[r2SCAN+rVV10] Tl2Hg3Se4 (C2/c): Tl 6s orbital occupancy per atom = 1.9, thallium 6s band centre (filled states only, valence band top at zero) = -4.37 eV, Tl 6p orbital occupancy per atom = 1.2, Hg 5d orbital occupancy per atom = 9.9, mercury 5d band centre (filled states only, valence band top at zero) = -6.54 eV, Se 4p orbital occupancy per atom = 4.7
[DFT (r2SCAN)] Ga4Ta2Y (#139): Ga 4p orbital occupancy per atom = 2.2, occupied Ga 4p band centre relative to E_F = -3.31 eV
[DFT (r2SCAN)] Zn3IrLa (#63): Zn 3d orbital occupancy per atom = 10, occupied Zn 3d band centre relative to E_F = -7.43 eV
[r2SCAN+rVV10] C11H11NO4S (#2): N 2p orbital occupancy per atom = 3.4, nitrogen 2p band centre (filled states only, valence band top at zero) = -4.62 eV, S 3p orbital occupancy per atom = 1.5, sulfur 3p band centre (filled states only, valence band top at zero) = -7.44 eV
[r2SCAN+rVV10] C6H6CuN2O4 (#15): N 2p orbital occupancy per atom = 3.2, nitrogen 2p band centre (filled states only, valence band top at zero) = -5.47 eV, H 1s orbital occupancy per atom = 0.7, hydrogen 1s band centre (filled states only, valence band top at zero) = -6.58 eV
[r2SCAN+U+rVV10] Mg4NiO4(OH)2 (P-3m1): Ni 3d orbital occupancy per atom = 8.2, nickel 3d band centre (filled states only, valence band top at zero) = -2.57 eV, O 2p orbital occupancy per atom = 5.4, oxygen 2p band centre (filled states only, valence band top at zero) = -2.88 eV, H 1s orbital occupancy per atom = 0.3, hydrogen 1s band centre (filled states only, valence band top at zero) = -6.94 eV
[r2SCAN+U] MnLuF7 (#11): F 2p orbital occupancy per atom = 5.5, fluorine 2p band centre (filled states only, valence band top at zero) = -2.22 eV
[r2SCAN+U] Mn3LaSr2O9 (#15): La 5d orbital occupancy per atom = 1.1, occupied La 5d band centre relative to E_F = -3.70 eV, La 4f orbital occupancy per atom = 0.2, occupied La 4f band centre relative to E_F = -2.72 eV, Mn 3d orbital occupancy per atom = 4.8, occupied Mn 3d band centre relative to E_F = -4.65 eV
[r2SCAN+U+rVV10] In2MnBaI6 (#146): Ba 5p orbital occupancy per atom = 6.0, barium 5p band centre (filled states only, valence band top at zero) = -13.04 eV, Mn 3d orbital occupancy per atom = 5.2, manganese 3d band centre (filled states only, valence band top at zero) = -4.32 eV, In 5s orbital occupancy per atom = 2.0, indium 5s band centre (filled states only, valence band top at zero) = -2.66 eV
[DFT (r2SCAN)] Ir2Ni15Y2 (#166): Y 4d orbital occupancy per atom = 2.2, occupied Y 4d band centre relative to E_F = -2.81 eV, Ni 3d orbital occupancy per atom = 8.8, occupied Ni 3d band centre relative to E_F = -2.17 eV, Ir 5d orbital occupancy per atom = 8.0, occupied Ir 5d band centre relative to E_F = -3.60 eV
[r2SCAN+rVV10] C24H24BN (I-42m): C 2p orbital occupancy per atom = 2.9, carbon 2p band centre (filled states only, valence band top at zero) = -3.99 eV, H 1s orbital occupancy per atom = 0.7, hydrogen 1s band centre (filled states only, valence band top at zero) = -5.73 eV, B 2p orbital occupancy per atom = 2.1, boron 2p band centre (filled states only, valence band top at zero) = -2.37 eV
[DFT (r2SCAN)] Ga6Mn2Sc3 (#62): Ga 4p orbital occupancy per atom = 2.4, occupied Ga 4p band centre relative to E_F = -3.32 eV
[DFT (r2SCAN)] AlLa3Ge (#12): La 5d orbital occupancy per atom = 2.2, occupied La 5d band centre relative to E_F = -1.40 eV, La 4f orbital occupancy per atom = 0.1, occupied La 4f band centre relative to E_F = -1.03 eV, Al 3p orbital occupancy per atom = 2.1, occupied Al 3p band centre relative to E_F = -1.58 eV
[r2SCAN+rVV10] C6H12BNO6 (C2221): O 2p orbital occupancy per atom = 4.7, oxygen 2p band centre (filled states only, valence band top at zero) = -3.32 eV, N 2p orbital occupancy per atom = 4.2, nitrogen 2p band centre (filled states only, valence band top at zero) = -7.07 eV
[DFT (r2SCAN)] Sn2GaMgSr (#119): Sn 5p orbital occupancy per atom = 3.4, occupied Sn 5p band centre relative to E_F = -2.54 eV
[r2SCAN+U+rVV10] MnKRbCl6 (#149): Rb 4p orbital occupancy per atom = 6.0, rubidium 4p band centre (filled states only, valence band top at zero) = -8.76 eV, K 3p orbital occupancy per atom = 6.0, potassium 3p band centre (filled states only, valence band top at zero) = -11.11 eV, Mn 3d orbital occupancy per atom = 5.0, manganese 3d band centre (filled states only, valence band top at zero) = -3.79 eV